Calculated properties

Crystal & Symmetry & Case & Method & Remark & Result \\
\hline
P63/mmc Pr(0001) on Fm-3m CeO2(111) & - & - & r2SCAN+rVV10 with HSE06 band edges & this method failed a lab check: a barrier's change between two metals on one substrate; 4f levels left out & electron barrier height 0.71 eV; hole barrier height 2.77 eV \\
CaFeAl$_{3}$ & Pm$\bar{3}$m, #221 & - & r2SCAN+SOC & - & Fe orbital moment for magnetization along the a axis 0.011 μ_B \\
MnPt$_{2}$Cu & P4/mmm, #123 & - & DFT (r2SCAN) & - & color coordinate L* 80; CIELAB a* 1; CIE 1976 b* coordinate -3; C*$_{ab}$ 3 \\
Cs$_{2}$RbTlBi$_{2}$ & Ibam, #72 & - & r2SCAN+rVV10 & - & n-type DOS effective mass 0.12 mₑ; N$_{c}$ at 300 K 9.9e+17 cm^-3; energy separation between the two lowest conduction bands 0.39 eV; effective mass (holes) 1.2 mₑ; density-of-states mass m$_{d}$* for holes 2.3 mₑ; effective DOS N$_{v}$ (T = 300 K) 8.8e+19 cm^-3 \\
V$_{2}$Co$_{2}$Pt & P4/mbm, #127 & - & DFT (r2SCAN) & - & mean imaginary dielectric constant ε₂ due to interband transitions at wavelengths of 800 to 2500 nm 47 \\
PuPd6Hg & P4/mmm & - & DFT (r2SCAN) & - & PDOS(E$_{F}$) of plutonium 6d orbitals per eV per atom of Pu 0.42; PDOS(E$_{F}$) of plutonium 5f orbitals per eV per atom of Pu 0.56; PDOS(E$_{F}$) of palladium 4d orbitals per eV per atom of Pd 0.20; PDOS(E$_{F}$) of mercury 5d orbitals per eV per atom of Hg 0.039 \\
ZrSiTe & P4/nmm & - & r2SCAN+SOC & The undoped crystal's own electrons and holes change the coefficient by 10 μV/K or more up to 10²¹ per cm³ at 300 K, up to 10²¹ at 600 K and up to 10²¹ at 900 K, and the second set's often at heavier doping and lower temperature too. Those values, of which some even have their sign reversed, hang on the overlap, and on giving electrons and holes the same relaxation time. r2SCAN can close a real gap. HSE06 gives these bands no gap & intrinsic charge-carrier density (n$_{i}$, 300 K) 7.5e+20 cm^-3; intrinsic charge-carrier density (n$_{i}$, 600 K) 7.9e+20 cm^-3; intrinsic charge-carrier density (n$_{i}$, 900 K) 8.6e+20 cm^-3 \\
K$_{2}$NiRh$_{2}$O$_{6}$ & C2/m, #12 & - & r2SCAN+U shifted to the HSE06 gap & - & theoretical offset of the absorption onset above the band gap 0.03 eV; direct absorption edge (α = 10 μm⁻¹) 1.26 eV; theoretical maximum power conversion efficiency of a 0.5 μm thick solar cell from direct absorption 31.9 % \\
La2GeO4(CO3) & P-1 & - & DFT (r2SCAN) & without LO-TO splitting & highest optical phonon frequency at Γ 1462 cm^-1 \\
TaZn2Ga4 & I4/mmm & - & DFT (r2SCAN) & - & formation enthalpy -0.11 eV/atom \\
In4PAsSb2 & I-42m & - & hybrid DFT (HSE06) & - & theoretical direct band gap 0.356 eV \\
KSe$_{3}$ & C2, #5 & electron carriers & HSE06+SOC & - & max. power factor/τ (Seebeck magnitude ≥ 100 μV/K, T = 300 K) 11 ×10¹⁰ W/(m K² s) \\
Ca$_{4}$MgSe$_{5}$ & R$\bar{3}$m, #166 & electron carriers & r2SCAN+SOC & - & Seebeck coefficient at 900 K and a carrier concentration of 1e+18 cm⁻³ -639 μV K⁻¹; Seebeck coefficient at 900 K and a carrier concentration of 1e+19 cm⁻³ -441 μV K⁻¹; Seebeck coefficient at 900 K and a carrier concentration of 1e+20 cm⁻³ -246 μV K⁻¹; Seebeck coefficient at 900 K and a carrier concentration of 1e+21 cm⁻³ -80 μV K⁻¹ \\
Ti2Rh3Cu & P-3m1 & (10-10) surface, 11.1 Å film & SOGGA & - & electron work function 4.09 eV \\
La3CuSnSe7 & No. 173 & Mg(Cu) defect, Δμ at the growth limit of lowest defect ΔHf & r2SCAN+rVV10 with HSE06 band edges & - & E$_{form}$ at the VBM (q = +1) -0.60 eV; E$_{form}$ at the VBM (q = 0) 1.55 eV \\
MoSe$_{2}$(0001)/SiS$_{2}$(010) interface & - & - & r2SCAN+rVV10 & - & work of interfacial separation 0.21 J m-2; shortest interatomic distance across the interface 3.64 Å; interface dipole potential step ΔV 0.10 eV \\